Simulation summary

| Crystal | Symmetry | Case | Theory | Remark | Result |
|---|---|---|---|---|---|
| CuPd₂V | #65 | - | PET-MAD-S 1.6 (machine-learned potential) | - | volume 13.7 Å³ per atom |
| CaMnF6 | R-3 | -4.5% uniaxial strain along [0001], other dimensions held | PBEsol+DMFT | - | largest lasting moment of a d shell in the paramagnet 2.945 μB; largest instantaneous moment of a d shell 3.092 μB |
| GdNaCs₂At₆ | #225 | - | r2SCAN+rVV10 | - | volume 48.5 Å³ per atom |
| tetradymite-type Bi₂Te₂Se | #166 | tin-on-bismuth substitution (Sn_Bi), in the growth that favours it most | r2SCAN+rVV10 with HSE06 band edges | - | formation energy with Fermi level at valence band top (charge -1) 0.57 eV |
| LiLuSTe | P3m1 | (11-20) surface, 12.2 Å film | TASK | - | surface electron affinity 2.15 eV |
| a-Al₀.₅Si₀.₅OxNy (N/(N+O) = 0.06) | - | - | r2SCAN with HSE06's shift | a learned potential made the glass | theoretical Tauc gap 6.05 eV; refractive index at 633 nm 1.603 |
| D019 Co₃Mo | - | at 300 K | DFT-r2SCAN | metallic, and in good metals electrons carry most of the heat; the lattice part leaves out scattering by electrons, so may be too high | lattice thermal conductivity 27 W/(m K); isotopically pure lattice thermal conductivity 30 W/(m K); lattice thermal conductivity in 100 nm grains 19 W/(m K); lattice thermal diffusivity 8.2 mm²/s; isochoric heat capacity 3.29 MJ/(m³ K); heat capacity weighted anharmonic linewidth percent of frequency 0.31 |
| In₂Cu₄AgNi₅ | #8 | - | DFT-r2SCAN | - | volume 12.9 Å³ per atom |
| Nb₃B₂As | #194 | - | DFT-r2SCAN | - | resistivity times mean free path along worst axis 42.3 ×10⁻¹⁶ Ω m² |
| ErTl₂F₅ | #71 | - | DFT-r2SCAN | - | electron mass (along c) 0.46 m_e; electron mass (along b) 0.73 m_e; electron mass (along a) 0.89 m_e |
| MgPtO2(OH)2 | C2/m | - | DFT-HSE06 | - | theoretical least direct gap 3.60 eV |
| Au₃PtLa₃ | #12 | - | DFT-r2SCAN | - | resistivity times mean free path along worst axis 29.9 ×10⁻¹⁶ Ω m² |
| ZrSc₃ | #194 | - | DFT-r2SCAN | - | states at the Fermi level 1.17 per eV per atom |
| RuCrSr₂O₆ | #12 | - | r2SCAN+U | - | volume 11.8 Å³ per atom |
| Ru₂MnBa₃O₉ | #164 | - | DFT-HSE06 | - | sizes of the largest moments within atomic spheres (Mn) 4.14 μB; sizes of the largest moments within atomic spheres (Ru) 1.47 μB; sizes of the largest moments within atomic spheres (O) 0.15 μB |
| L12 Rh₃Ti | - | copper-on-rhodium substitution (Cu_Rh), 1 in 24 | DFT (LDA) | doubtful: it includes the strain energy of another functional's geometry | substitution energy 0.51 eV |